First-principles data

tetragonal Fe4NiPt2Ga [I4/mmm] / r²SCAN / volume: 13.0 Å3/atom
triclinic Y6PdBr10 [P-1], holes / r2SCAN + spin-orbit coupling (remark: The undoped crystal's own electrons and holes change the coefficient by 10 μV/K or more up to 10¹⁹ per cm³ at 600 K and up to 10²⁰ at 900 K, and the second set's often at heavier doping and lower temperature too. Those values, of which some even have their sign reversed, hang on the gap, and on giving electrons and holes the same relaxation time. r2SCAN usually makes a gap too narrow. HSE06 gives these bands a gap of 0.72 eV) / S (600 K, doping 1e+18 cm⁻³): -121 μV/K / S (600 K, doping 1e+19 cm⁻³): 362 μV/K / S (600 K, doping 1e+20 cm⁻³): 262 μV/K / S (600 K, doping 1e+21 cm⁻³): 80 μV/K
monoclinic Tl3La2HoS6 [C2/m] / r2SCAN+rVV10 / effective mass of electrons: 0.96 m₀
triclinic C11H12N2S [P-1] / r2SCAN+rVV10 / hole effective mass at 2° from [11−1]: 2.0 m₀ / hole effective mass at 11° from [1−1−1]: 38 m₀
tetragonal BaMnGe [P4/nmm], at p = 2 GPa / GGA-PBEsol / minimum optical phonon frequency ω_min at the Γ point (imaginary modes negative): 63.12 1/cm
Rb4KBa [P-3m1], no spin / r²SCAN / ρ: 1.68 g/cc / cohesion energy: 0.93 eV atom⁻¹ / D(E_F): 1.041 per eV per atom
rhombohedral Ag6TeO6 [R-3] / SevenNet-0 (machine-learned potential) (remark: doubtful: it relaxed to a cell whose proportions differ from the given one's by over 8%) / G_Hill: 10.79 GPa / Hill Young's modulus E_H: 29.94 GPa / elastic stiffness c11: 63.29 GPa / elastic stiffness c12: 31.47 GPa / elastic stiffness c13: 40.79 GPa / elastic stiffness c33: 47.68 GPa
RbLiCdO2 [C2/m] / MACE-MPA-0+D3(BJ) (machine-learned potential) / minimum optical phonon frequency ω_min at the Γ point (imaginary modes negative): 47.11 1/cm